| compound | symmetry | functional | remark | result |
|---|---|---|---|---|
| FePt$_{6}$In | #123 | PET-OMat-S (machine-learned potential) | - | cell volume V (Z = 1) 125.9 Å³; volume per atom 15.74 Å³ |
| InVO$_{4}$ | #88 | HSE06 | - | cell volume V (Z = 4) 262.6 Å³ |
| NaTlSe2 | I4/mcm | r2SCAN+rVV10 | - | cell volume V 408.8 Å³; number of formula units Z 4 |
| PbHfS$_{3}$ | #62 | r²SCAN | - | cell volume V (Z = 4) 459.2 Å³ |
| RbLiZnO$_{2}$ | #156 | PET-OMAD-S (machine-learned potential) | - | cell volume V (5 atoms) 66.51 Å³ |
| CdZrF$_{6}$ | #225 | r2SCAN+U | - | cell volume V 606.1 Å³; number of atoms in the cell 32; volume per atom 18.94 Å³ |
| PbPO$_{2}$Br | #107 | SCAN | - | cell volume V (10 atoms) 173.2 Å³ |
| Sn$_{5}$SeTe$_{4}$ | #12 | r²SCAN | - | cell volume V 625.1 Å³; number of formula units Z 2 |
| stannite Cu$_{2}$HgSnSe$_{4}$ | #121 | PBEsol | - | cell volume V (Z = 2) 386.2 Å³ |
| Mg$_{3}$ZnO$_{4}$ | #166 | optB88-vdW | - | cell volume V (hexagonal axes, 24 atoms) 234.5 Å³ |
| Li2SrSiO4 | I-42m | PBEsol | - | cell volume V 177.0 Å³; number of formula units Z 2 |
| TiTaSi$_{2}$ | #187 | PBEsol | - | cell volume V (Z = 1) 60.50 Å³ |
| Eu$_{2}$Zn$_{4}$Si$_{3}$Ge | #38 | MACE-MPA-0 (machine-learned potential) | - | cell volume V (20 atoms) 375.9 Å³; volume per atom 18.80 Å³ |
| FeGeOSe | Pca21 | r²SCAN | - | cell volume V (16 atoms) 305.9 Å³ |
| TlMnTe2 | I-4m2 | r²SCAN | - | cell volume V 258.1 Å³; number of formula units Z 2 |
| Sr$_{2}$BiF | #123 | r2SCAN+rVV10 | - | cell volume V 120.3 Å³; number of atoms in the cell 4; volume per atom 30.08 Å³ |
| La$_{2}$Rh$_{2}$PdSi$_{3}$ | #38 | r²SCAN | - | cell volume V (16 atoms) 305.9 Å³; volume per atom 19.12 Å³ |
| Li$_{2}$Ga | #63 | LDA | - | cell volume V (12 atoms) 170.9 Å³ |
| Cd2OS | P3m1 | rev-vdW-DF2 | - | cell volume V 84.40 Å³; number of formula units Z 1 |
| Ag2HfWO6 | Fm-3m | HSE06 | - | cell volume V (Z = 4) 501.6 Å³ |
| La2InTe | R-3m | PBEsol | - | cell volume V (hexagonal axes, 12 atoms) 399.0 Å³ |
| Co$_{4}$P$_{6}$N$_{12}$S | #217 | r²SCAN | not the ground state | cell volume V 543.4 Å³; number of atoms in the cell 46; volume per atom 11.81 Å³ |
| ScIr2NiB | P4/mmm | HSE06 | - | cell volume V (5 atoms) 65.58 Å³; volume per atom 13.12 Å³ |
| CsRhSe2 | R-3m | revTPSS | - | cell volume V (hexagonal axes, 12 atoms) 303.6 Å³ |